Computed values

According to r2SCAN+rVV10, the holmium copper antimonide Ho₂CuSb₄ (C2/m) has a cell volume of 681.2 Å³, a number of atoms in the cell of 28 and a volume per atom of 24.33 Å³. At the r2SCAN+rVV10 level, Tl₂SeO₄ (thallous selenate) (P3̄m1) shows a unit cell volume (Z = 2) of 254.1 Å³. According to HSE06, the Pt-Au-Zn compound PtAuZn (I4mm) has a volume of the unit cell of 92.70 Å³, a number of formula units Z of 2 and a volume per atom of 15.45 Å³. According to HSE06, AlBa₃Ga₂Ir₃Sr₃ (Cm) has a unit cell volume (Z = 2) of 844.0 Å³ and a volume per atom of 35.17 Å³. According to PBE, Zr4CrSi3 (I4/mcm) has a unit-cell volume of 558.1 Å³ and a number of atoms in the cell of 32. At the r2SCAN level, EuLi₂S₄Si (I4̄2m) shows a unit-cell volume of 320.3 Å³ and a number of atoms in the cell of 16. According to r2SCAN, B₂Li₈O₇ (P1̄) has a cell volume of 145.9 Å³, a number of atoms in the cell of 17 and a volume per atom of 8.580 Å³. According to rev-vdW-DF2, Pb2Si4C3Ge3 (P3m1) has a volume of the unit cell (Z = 1) of 218.1 Å³. According to rev-vdW-DF2, the tantalum titanium carbide Ta₂TiC₃ (Immm) has a cell volume (Z = 2) of 129.6 Å³. According to GFN1-xTB (tight binding), the indium gallium nitride InGaN₂ (P3m1) has a conventional cell volume of 59.93 Å³ and a number of formula units Z of 1. According to r2SCAN+U, the gallium chromium oxide Ga₅Cr₃O₁₂ (I2₁3) has a cell volume V (80 atoms) of 799.2 Å³ and a volume per atom of 9.990 Å³. According to HSE06+D3, VPSe₃ (vanadium phosphorus triselenide) (R3̄) has a unit-cell volume (hexagonal axes, Z = 6) of 629.4 Å³. At the r2SCAN level, marcasite-type manganese diantimonide shows a cell volume V of 145.9 Å³ and a number of atoms in the cell of 6. At the PBEsol level, the Sc-Ru-Cu compound Sc₄RuCu (P4/mmm) shows a cell volume V (6 atoms) of 115.6 Å³. At the r2SCAN level, the barium aluminum lead oxide BaAl₂PbO₆ (R3̄) shows a volume of the conventional unit cell (hexagonal axes, 30 atoms) of 446.0 Å³. At the r2SCAN level, B33 CuZr shows a unit-cell volume of 139.2 Å³ and a number of atoms in the cell of 8. According to MACE-MPA-0 (machine-learned potential), Li₂GeS₃ (lithium metathiogermanate) (Cc) has a unit cell volume (24 atoms) of 498.9 Å³. At the PBE level, the Y-Fe compound YFe₅ (P6/mmm) shows a unit cell volume (Z = 1) of 85.26 Å³. At the HSE06 level, Bi₃Br₂ISr₆ (C2/m) shows a unit cell volume of 947.3 Å³ and a number of formula units Z of 2. At the r2SCAN level, GeIn₄Na₁₆Te₁₂ (I23) shows a conventional cell volume (66 atoms) of 2004 Å³. According to r2SCAN, Ba₅C₂CuO₂ (Cm) has a unit cell volume of 3280 Å³, a number of atoms in the cell of 120 and a volume per atom of 27.33 Å³. At the r2SCAN+rVV10 level, Nd₂Ti₂O₇ (neodymium dititanate) (P2₁) shows a volume of the conventional unit cell of 540.3 Å³ and a number of atoms in the cell of 44. According to r2SCAN+rVV10, the sodium platinum sulfide NaPt₂S₃ (R3̄m) has a unit cell volume (hexagonal axes, 36 atoms) of 722.9 Å³. According to CHGNet 0.3.0 (machine-learned potential), HfV3O8 (Pmm2) has a unit cell volume of 151.9 Å³ and a number of atoms in the cell of 12. According to PBEsol, Al₂AsGaSb₂ (I4̄m2) has a unit-cell volume (12 atoms) of 322.1 Å³. At the PET-OMat-S (machine-learned potential) level, the magnesium silicide MgSi (P2₁/m) shows a unit cell volume (4 atoms) of 76.44 Å³. According to PBEsol, the titanium aluminum nitride TiAlN₂ (P3m1) has a volume of the conventional unit cell of 134.7 Å³, a number of atoms in the cell of 12 and a volume per atom of 11.23 Å³. At the HSE06 level, sulvanite-type copper niobium sulfide shows a unit cell volume of 172.4 Å³, a number of formula units Z of 1 and a volume per atom of 21.55 Å³. According to r2SCAN, the copper gold sulfide CuAuS (Pbcm) has a cell volume V (12 atoms) of 242.0 Å³ and a volume per atom of 20.17 Å³. According to vdW-DF2, the titanium tungsten nitride Ti₄WN₅ (Immm) has a conventional cell volume (20 atoms) of 207.4 Å³. According to PET-OMat-S (machine-learned potential), the Mn-Fe-Ni compound MnFeNi (I4mm) has a unit cell volume of 67.91 Å³ and a number of formula units Z of 2. At the PBE+D3 level, rhombohedral Bi2Se3 (R-3m) shows a unit cell volume (hexagonal axes) of 424.3 Å³ and a number of atoms in the cell of 15.